PBEsol+D3 gives Na2TeI6 [R-3] a unit cell volume (hexagonal axes, 27 atoms) of 967.3 Å³ and a volume per atom of 35.83 Å³. r2SCAN predicts that ZnIr2Y2 [Immm] has a cell volume V of 199.2 Å³ and a number of atoms in the cell of 10. PET-OMAD-S (machine-learned potential) predicts that calcite-type InBO3 has a unit cell volume (hexagonal axes, 30 atoms) of 315.2 Å³. PET-OMat-S (machine-learned potential) predicts that CoLa2Ba [R3m] has a unit cell volume (hexagonal axes, Z = 3) of 448.8 Å³. PBE+U predicts that SnCrLa3O8 [Cmcm] has a volume of the conventional unit cell (52 atoms) of 835.6 Å³. PET-OMAD-S (machine-learned potential) predicts that Hf4GeC2P [P-6m2] has a unit cell volume (Z = 1) of 121.7 Å³. RPBE predicts that CuSiO3·H2O [R-3] has a volume of the conventional unit cell (hexagonal axes, 144 atoms) of 1539 Å³. r2SCAN predicts that SnAlF6 [R-3] has a volume of the conventional unit cell (hexagonal axes) of 312.7 Å³ and a number of formula units Z of 3.